| Formula | Symmetry | Functional | Result |
|---|---|---|---|
| LuGa3O6 | Cm | DFT (PBE) | volume of the unit cell (Z = 2) 241.8 Å³; volume per atom 12.09 Å³ |
| CrHf4NbN6 | P-3m1 | PET-OMat-S (machine-learned potential) | volume of the unit cell 132.5 Å³; number of atoms in the cell 12; volume per atom 11.04 Å³ |
| Hf2TiN4 | Pnma | r2SCAN+rVV10 | volume of the unit cell (Z = 4) 297.1 Å³; volume per atom 10.61 Å³ |
| Ca2CdGe | Fmmm | revPBE | volume of the unit cell (Z = 8) 856.1 Å³ |
| SrTi(BO3)2 | R-3 | r2SCAN+rVV10 | volume of the unit cell (hexagonal axes, 30 atoms) 333.9 Å³ |
| Y2BiSbS6 | Pm | SevenNet-0 (machine-learned potential) | volume of the unit cell 240.6 Å³; number of formula units Z 1; volume per atom 24.06 Å³ |
| VS2 | P1 | r2SCAN+U+rVV10 | volume of the unit cell (42 atoms) 783.3 Å³ |
| Sc2NiGa2 | Amm2 | DFT (PBEsol) | volume of the unit cell (Z = 2) 166.8 Å³; volume per atom 16.68 Å³ |
| ZrRuBi | P-62m | DFT (PBEsol) | volume of the unit cell 177.1 Å³; number of formula units Z 3 |
| CaBe(CO3)2 | P-4 | DFT (r2SCAN) | volume of the unit cell 139.1 Å³; number of atoms in the cell 10 |
| CaMg2P2O8 | P-3 | hybrid DFT (HSE06) | volume of the unit cell (Z = 1) 175.0 Å³ |
| Ta2V2Si4As3P | I4mm | SevenNet-0 (machine-learned potential) | volume of the unit cell 363.7 Å³; number of formula units Z 2; volume per atom 15.15 Å³ |